First-principles data

crystal  symmetry  functional  result
Ba₂Mg₂NiF₁₀  C2/m, monoclinic  PBE+U  cell volume (Z = 4) 825.0 Å³; volume per atom 13.75 Å³
Zr₄SSe₇  Pm, monoclinic  r²SCAN+D3(BJ)  cell volume V 302.4 Å³; number of formula units Z 1
NaSrBi  P-62m, hexagonal  WC  unit cell volume 296.3 Å³; number of atoms in the cell 9
In₂Al₃GaAs₄Sb₂  P1, triclinic  HSE06  cell volume V (12 atoms) 319.5 Å³
bismuth niobate (BiNbO₄)  C2/c, monoclinic  GGA-PBEsol  volume of the conventional unit cell 312.0 Å³; number of formula units Z 4
Cs₂AgCuBr₄Cl₂  I4/mmm, tetragonal  r²SCAN+rVV10  unit cell volume 584.4 Å³; number of atoms in the cell 20
Mg2GeO4  Fd-3m  PET-OMat-S+D3(BJ) (machine-learned potential)  conventional cell volume (56 atoms) 568.8 Å³
titania (TiO₂)  R-3m, rhombohedral  r²SCAN  unit-cell volume (hexagonal axes, 18 atoms) 438.3 Å³; volume per atom 24.35 Å³
Si3C  P3m1  r²SCAN  volume of the unit cell 58.86 Å³; number of formula units Z 1
Fe₃Ni₇  C2/m, monoclinic  GGA-PBEsol  cell volume V (20 atoms) 213.0 Å³
B3 aluminum antimonide  -  r²SCAN  volume of the unit cell (8 atoms) 236.5 Å³; volume per atom 29.56 Å³
niobium diarsenide (NbAs₂)  Pa-3, cubic  PET-OMat-S (machine-learned potential)  volume of the unit cell (12 atoms) 266.3 Å³
Cs₂PdSe₈  I4₁/acd, tetragonal  revTPSS  unit cell volume 3049 Å³; number of atoms in the cell 88
ZrVN₂  Pmma, orthorhombic  r²SCAN+D3(BJ)  unit-cell volume 83.66 Å³; number of formula units Z 2
Ce₃TiSb₅  P6₃/mcm, hexagonal  r²SCAN  unit-cell volume (18 atoms) 487.3 Å³
B19 TiPt  -  PET-OMat-S (machine-learned potential)  volume of the conventional unit cell 62.67 Å³; number of formula units Z 2; volume per atom 15.67 Å³